Simulation summary

| compound | space group | functional | effective density of states in the valence band at room temperature [cm⁻³] | energy offset ΔE to the next same-spin valence band [eV] | energy separation between the spin-up and spin-down valence-band maxima [eV] |
|---|---|---|---|---|---|
| Ba10CuZn4W5O30 | C2/m, monoclinic | r2SCAN | 5e+20 | 0.70 | 0.46 |
| Rb2AgGdF6 | Fm-3m | r2SCAN | 1.1e+21 | 0.00 | 0.05 |
| Ba2InF8 | P-1, triclinic | r2SCAN | 7.5e+20 | 0.03 | 0.01 |
| KGdP2O7·2H2O | P21/c, monoclinic | r2SCAN | 9e+20 | 0.00 | 0.04 |